Calculated properties

triclinic C13H14BrN3O2 (P-1, No. 2) was studied in r²SCAN+rVV10, where its bulk-to-shear modulus ratio equals 2.55, its speed of longitudinal sound waves equals 3.64 km s⁻¹, its transverse sound velocity equals 1.85 km s⁻¹, its mean sound velocity vm equals 2.07 km s⁻¹, its Debye temperature TD equals 288 K and its minimal lattice thermal conductivity (k_min) equals 0.89 W/m-K.
Within r²SCAN+U, monoclinic AgCoTeO6 (Cc, No. 9) is found to have a bulk-to-shear modulus ratio of 2.22, a speed of longitudinal sound waves of 5.46 km s⁻¹, a transverse sound velocity of 2.90 km s⁻¹, a mean sound velocity vm of 3.24 km s⁻¹, a Debye temperature TD of 426 K and a minimal lattice thermal conductivity (k_min) of 1.2 W/m-K.
Within r²SCAN, tetragonal PdAg2Zn (P4/mmm, No. 123) (remark: metallic, and in good metals electrons carry most of the heat) is found to have a bulk-to-shear modulus ratio of 2.76, a speed of longitudinal sound waves of 4.30 km s⁻¹, a transverse sound velocity of 2.12 km s⁻¹, a mean sound velocity vm of 2.38 km s⁻¹, a Debye temperature TD of 284 K and a minimal lattice thermal conductivity (k_min) of 0.76 W/m-K.
Within r²SCAN, orthorhombic K2NaGaO3 (Cmme, No. 67) is found to have a bulk-to-shear modulus ratio of 1.86, a speed of longitudinal sound waves of 5.74 km s⁻¹, a transverse sound velocity of 3.21 km s⁻¹, a mean sound velocity vm of 3.57 km s⁻¹, a Debye temperature TD of 423 K and a minimal lattice thermal conductivity (k_min) of 1.1 W/m-K.
monoclinic Ba2Ni2Ga3 (C2/m, No. 12) was studied in r²SCAN (remark: metallic, and in good metals electrons carry most of the heat), where its bulk-to-shear modulus ratio equals 2.24, its speed of longitudinal sound waves equals 3.84 km s⁻¹, its transverse sound velocity equals 2.03 km s⁻¹, its mean sound velocity vm equals 2.27 km s⁻¹, its Debye temperature TD equals 243 K and its minimal lattice thermal conductivity (k_min) equals 0.57 W/m-K.
Within r²SCAN, tetragonal TiNb2Pd (P4mm, No. 99) (remark: metallic, and in good metals electrons carry most of the heat) is found to have a bulk-to-shear modulus ratio of 3.21, a speed of longitudinal sound waves of 5.33 km s⁻¹, a transverse sound velocity of 2.50 km s⁻¹, a mean sound velocity vm of 2.81 km s⁻¹, a Debye temperature TD of 327 K and a minimal lattice thermal conductivity (k_min) of 0.87 W/m-K.
MgGaAlS4 (Imma) was studied in r²SCAN, where its bulk-to-shear modulus ratio equals 1.87, its speed of longitudinal sound waves equals 6.90 km s⁻¹, its transverse sound velocity equals 3.86 km s⁻¹, its mean sound velocity vm equals 4.29 km s⁻¹, its Debye temperature TD equals 481 K and its minimal lattice thermal conductivity (k_min) equals 1.2 W/m-K.
ScFeAl5 (P4/mmm) was studied in r²SCAN (remark: metallic, and in good metals electrons carry most of the heat), where its bulk-to-shear modulus ratio equals 1.31, its speed of longitudinal sound waves equals 7.57 km s⁻¹, its transverse sound velocity equals 4.65 km s⁻¹, its mean sound velocity vm equals 5.13 km s⁻¹, its Debye temperature TD equals 603 K and its minimal lattice thermal conductivity (k_min) equals 1.5 W/m-K.
Within r²SCAN, orthorhombic Ba5Sr12Ca (Cmmm, No. 65) (remark: metallic, and in good metals electrons carry most of the heat) is found to have a bulk-to-shear modulus ratio of 1.73, a speed of longitudinal sound waves of 2.66 km s⁻¹, a transverse sound velocity of 1.52 km s⁻¹, a mean sound velocity vm of 1.69 km s⁻¹, a Debye temperature TD of 130 K and a minimal lattice thermal conductivity (k_min) of 0.21 W/m-K.
Within r²SCAN, tetragonal MgZr2Ir3 (P4/mmm, No. 123) (remark: metallic, and in good metals electrons carry most of the heat) is found to have a bulk-to-shear modulus ratio of 2.68, a speed of longitudinal sound waves of 4.43 km s⁻¹, a transverse sound velocity of 2.21 km s⁻¹, a mean sound velocity vm of 2.48 km s⁻¹, a Debye temperature TD of 287 K and a minimal lattice thermal conductivity (k_min) of 0.75 W/m-K.
tetragonal CaLa3In12 (P4/mmm, No. 123) was studied in r²SCAN (remark: metallic, and in good metals electrons carry most of the heat), where its bulk-to-shear modulus ratio equals 1.82, its speed of longitudinal sound waves equals 3.53 km s⁻¹, its transverse sound velocity equals 1.99 km s⁻¹, its mean sound velocity vm equals 2.21 km s⁻¹, its Debye temperature TD equals 220 K and its minimal lattice thermal conductivity (k_min) equals 0.47 W/m-K.
Within r²SCAN, Ag3SeF2 (Immm) (remark: metallic, and in good metals electrons carry most of the heat) is found to have a bulk-to-shear modulus ratio of 7.88, a speed of longitudinal sound waves of 3.37 km s⁻¹, a transverse sound velocity of 1.11 km s⁻¹, a mean sound velocity vm of 1.26 km s⁻¹, a Debye temperature TD of 147 K and a minimal lattice thermal conductivity (k_min) of 0.47 W/m-K.